Calculated properties

Task: estimate the DFT (r2SCAN) result for ScBiBa2O5 (Cmc21).
Answer: average electronic contribution to the dielectric constant 4.68

Task: estimate the a calculation of effective masses (r²SCAN on HSE06's structure, without spin-orbit coupling) result for SnHfO4 (P2/c).
Answer: DOS effective mass of electrons m_de 0.50 m0, density of states effective mass of holes m_dh 4.50 m0, average effective mass of holes 2.83 m0, minimum energy separation to the next conduction band for states near the CBM 1.12 eV, electron effective mass in the lightest direction 0.40 m0 and effective electron mass m_n* in the direction of largest mass 0.90 m0

Task: estimate the r²SCAN+rVV10 result for C22H28N6O8Zn (P-1).
Answer: principal component of the electric field gradient at the zinc site -4.35 ×10²¹ V/m², electric field gradient asymmetry η at the zinc nucleus 0.46, magnitude of the Zn quadrupole coupling constant 12.8 MHz and highest Zn NQR frequency 3.71 MHz

Q: What does r²SCAN + spin-orbit coupling give for half-Heusler titanium cobalt antimonide (remark: The undoped crystal's own electrons and holes change the coefficient by 10 μV/K or more up to 10¹⁸ per cm³ at 900 K, and the second set's often at heavier doping and lower temperature too. Those values hang on the gap, and on giving electrons and holes the same relaxation time. HSE06 gives these bands a gap of 1.40 eV)?
A: The intrinsic thermopower at 600 K is 165 uV/K and the intrinsic thermopower at 900 K is 78 uV/K.

Q: What does DFT (r2SCAN) give for Al4Ni3Mn (Pmmm)?
A: The minimum nickel–aluminum bond distance d_min is 2.45 Å and the minimum manganese–aluminum bond distance d_min is 2.51 Å.

Q: What does MACE-MPA-0 (machine-learned potential) give for Co2Fe5 (C2/m) (-1.5% uniaxial strain along [010])?
A: The cell volume per atom is 11.7 Å³/atom.

Task: estimate the r²SCAN+rVV10 and r²SCAN result for Ga2Te3 (Cc).
Answer: vibrational frequency with the highest IR intensity 180 1/cm, intensity of the strongest IR band 151 km/mol, total intensity of the IR-active modes 804 km/mol and max. polar LO freq. 242 1/cm

Task: estimate the HSE06, with r²SCAN's spin-orbit correction result for Tl4SiS4 (Cc).
Answer: computed absorber band gap in the cell 2.27 eV
Experiment gives Tl4SiS4 (phase not stated) a band gap of 2.2 eV.

Q: What does DFT (r2SCAN) give for AlMgNaH6 (P321)?
A: The bulk modulus is 45 GPa.

Task: estimate the DFT (r2SCAN) result for Al7Ag (Fmmm).
Answer: 4d-projected electron count per Ag site in the occupied bands 9.7, E_F-referenced center of mass of the occupied Ag 4d partial DOS -6.07 eV, 3p-projected electron count per Al site in the occupied bands 2.1 and E_F-referenced center of mass of the occupied Al 3p partial DOS -4.48 eV

Task: estimate the DFT (r2SCAN) result for Fe6Ga5 (C2/m) (remark: metallic, and in good metals electrons carry most of the heat).
Answer: bulk modulus divided by modulus of rigidity 2.04, P-wave velocity V_P 5.34 km/s, transverse sound velocity 2.90 km/s, v_m 3.24 km/s, θ_D 408 K and amorphous limit of the lattice thermal conductivity 1.1 W m⁻¹ K⁻¹

Task: estimate the DFT (r2SCAN) result for RuCo4Ni3 (Pmm2) (remark: doubtful).
Answer: cell volume per atom 11.1 Å³/atom

Q: What does DFT (r2SCAN) give for MgRhAu (Cm)?
A: The ε″ (interband, 0.5 eV) is 74, the ε″ (interband, 0.75 eV) is 49, the ε″ (interband, 1 eV) is 35, the ε″ (interband, 1.25 eV) is 26, the ε″ (interband, 1.5 eV) is 20 and the ε″ (interband, 2 eV) is 16.

Task: estimate the r²SCAN+rVV10 result for SnGaSe3 (Cmc21).
Answer: abs. cross section per particle volume (small sphere in water, 400–700 nm) 7.3 μm²/μm³ and abs. cross section per particle volume (small sphere in water, 700–1350 nm) 1.8 μm²/μm³

Task: estimate the DFT (r2SCAN) result for NaSc(CN2)2 (Pbcn).
Answer: principal component of the electric field gradient at the sodium site 0.59 ×10²¹ V/m², electric field gradient asymmetry η at the sodium nucleus 0.87, magnitude of the Na quadrupole coupling constant 1.48 MHz, highest Na NQR frequency 0.828 MHz, principal component of the electric field gradient at the scandium site 0.68 ×10²¹ V/m² and electric field gradient asymmetry η at the scandium nucleus 0.85

Q: What does DFT (r2SCAN) give for YNa2KSi6O15 (Imma) (at 600 K)?
A: The phonon frequency below which 50% of the heat is carried is 53 1/cm.